First-principles data

Crystal & Space group & Theory & Result \\
\hline
MgCu2-type Pd$_2$Ba & - & r2SCAN & unit cell volume 514.6 Å³; number of atoms in the cell 24 \\
cubic Zn$_6$Ni$_4$Si$_2$H & Fd$\bar{3}$m, #227 & r2SCAN & unit cell volume (Z = 8) 1223 Å³; volume per atom 11.76 Å³ \\
TlInSc2O4 & Cm & r2SCAN & unit cell volume 279.0 Å³; number of atoms in the cell 16 \\
NdH2Br & R-3m & r2SCAN+rVV10 & unit cell volume (hexagonal axes, 24 atoms) 417.4 Å³ \\
Mo2C & Pbcn & r2SCAN+D3 & unit cell volume (12 atoms) 147.4 Å³; volume per atom 12.28 Å³ \\
stannite InZn$_2$CuS$_4$ & I$\bar{4}$2m, #121 & r2SCAN & unit cell volume (Z = 2) 325.8 Å³; volume per atom 20.36 Å³ \\
Ba2MgSn6 & P-3m1 & PBEsol & unit cell volume 262.8 Å³; number of atoms in the cell 9 \\
Cs2LiAlAs2 & Ibam & r2SCAN & unit cell volume 705.6 Å³; number of atoms in the cell 24 \\
monoclinic TlCs$_3$Br$_6$ & P2$_1$/c, #14 & r2SCAN+rVV10 & unit cell volume (20 atoms) 828.0 Å³ \\
tetragonal Sc$_2$Sr$_3$O$_6$ & I4/mmm, #139 & optB88-vdW & unit cell volume 334.4 Å³; number of formula units Z 2; volume per atom 15.20 Å³ \\
NbCo5 & Cmmm & MACE-MPA-0 (machine-learned potential) & unit cell volume (12 atoms) 142.7 Å³ \\
PbTi2SnO6 & P1 & r2SCAN+rVV10 & unit cell volume 286.4 Å³; number of formula units Z 2; volume per atom 14.32 Å³ \\